Computed values

r²SCAN gives ZnAl2GeP4 (space group I-4) a unit-cell volume (Z = 2) of 323.5 Å³ and a volume per atom of 20.22 Å³.

LDA predicts that monoclinic Ba2CaUO6 (space group P2_1/c, monoclinic) has a unit-cell volume of 310.9 Å³ and a number of atoms in the cell of 20.

GGA-PBE gives YPd2Sn (space group Fm-3m) a unit-cell volume of 314.4 Å³ and a number of formula units Z of 4.

HSE06 predicts that NbB4 (space group Immm) has a unit-cell volume of 89.94 Å³ and a number of atoms in the cell of 10.

r²SCAN gives Mn9Cu2Al5 (space group P4/mmm) a unit-cell volume of 217.1 Å³, a number of formula units Z of 1 and a volume per atom of 13.57 Å³.

GGA-PBEsol gives tetragonal SnGe2 (space group I4/mmm, tetragonal) a unit-cell volume (Z = 2) of 125.1 Å³.

r²SCAN predicts that orthorhombic Pt2Sb (space group Cmc2_1, orthorhombic) has a unit-cell volume (Z = 4) of 220.8 Å³ and a volume per atom of 18.40 Å³.

GGA-PBEsol gives cubic CsMnI3 (space group Pm-3m, cubic) a unit-cell volume of 184.4 Å³ and a number of formula units Z of 1.

LAK gives orthorhombic In2AlGaN3As (space group Amm2, orthorhombic) (remark: doubtful: the cell isn't fully relaxed) a unit-cell volume (Z = 2) of 263.9 Å³.

GGA-PBEsol predicts that orthorhombic GaVSe4 (space group P2_12_12, orthorhombic) has a unit-cell volume (12 atoms) of 242.6 Å³.

PET-OMAD-S (machine-learned potential) predicts that monoclinic Ba2Y2Ag2S2Te3Se (space group Cm, monoclinic) has a unit-cell volume (24 atoms) of 654.7 Å³ and a volume per atom of 27.28 Å³.

r2SCAN+D3(BJ)-ATM gives orthorhombic Ge2CSe6 (space group C222, orthorhombic) a unit-cell volume of 531.3 Å³ and a number of atoms in the cell of 18.

GGA-PBEsol predicts that monoclinic Hf3Ta2Co2 (space group C2/m, monoclinic) has a unit-cell volume (Z = 2) of 237.6 Å³.

r²SCAN predicts that rhombohedral Y4Ti3GeO14 (space group R-3m, rhombohedral) has a unit-cell volume (hexagonal axes, 66 atoms) of 761.6 Å³.

GGA-PBEsol predicts that tetragonal TlInTe2 has a unit-cell volume (16 atoms) of 503.7 Å³.

PET-OMat-S (machine-learned potential) gives rhombohedral CeNiO3 (space group R-3c, rhombohedral) (remark: not the ground state) a unit-cell volume (hexagonal axes, Z = 6) of 356.8 Å³.

PET-MAD-S 1.6 (machine-learned potential) predicts that cubic TiAl3 has a unit-cell volume (Z = 1) of 62.05 Å³.

GGA-PBE predicts that orthorhombic VSi2 (space group Fddd, orthorhombic) has a unit-cell volume (Z = 8) of 306.8 Å³.

GGA-PBEsol gives monoclinic SnSiO4 (space group P2, monoclinic) a unit-cell volume of 267.1 Å³ and a number of formula units Z of 3.

r²SCAN gives tetragonal BaSrRuO4 (space group I4mm, tetragonal) a unit-cell volume of 203.3 Å³ and a number of atoms in the cell of 14.

PBE+D3 gives rhombohedral NbSCl (space group R3m, rhombohedral) a unit-cell volume (hexagonal axes) of 169.3 Å³, a number of formula units Z of 3 and a volume per atom of 18.81 Å³.

r²SCAN gives cubic Cu4As6N12O (space group I-43m, cubic) a unit-cell volume (Z = 2) of 590.3 Å³.

r2SCAN+U gives Fe2TiO5 (space group Cc) a unit-cell volume (32 atoms) of 336.3 Å³.

PET-OMat-S (machine-learned potential) predicts that face-centered cubic Li has a unit-cell volume of 80.33 Å³ and a number of atoms in the cell of 4.

HSE06 predicts that Ag2Au6Sn (space group Immm) has a unit-cell volume of 326.8 Å³ and a number of atoms in the cell of 18.

GGA-PBEsol gives trigonal Cu2GaAlO4 (space group P-3m1, trigonal) a unit-cell volume of 84.94 Å³ and a number of formula units Z of 1.

r²SCAN gives trigonal SrCuZnGaS4 (space group P3_1, trigonal) a unit-cell volume of 509.8 Å³, a number of formula units Z of 3 and a volume per atom of 21.24 Å³.

r²SCAN gives trigonal CaCd7O8 (space group P3m1, trigonal) a unit-cell volume (16 atoms) of 262.0 Å³ and a volume per atom of 16.38 Å³.

GGA-PBEsol predicts that hexagonal MgCN2 (space group P6_3/mmc, hexagonal) has a unit-cell volume (8 atoms) of 86.53 Å³.

r²SCAN gives LaPd6Sb (space group P4/mmm) a unit-cell volume (Z = 1) of 139.5 Å³.

r2SCAN+rVV10 predicts that La2I5Br (space group Pm) has a unit-cell volume of 304.2 Å³ and a number of formula units Z of 1.

r²SCAN gives CdP2 (space group Pna21) a unit-cell volume of 280.2 Å³ and a number of atoms in the cell of 12.